Simulation summary

[r2SCAN] InReN2 [Imma]: cell volume = 310.4 Å³, number of atoms in the cell = 16, volume per atom = 19.40 Å³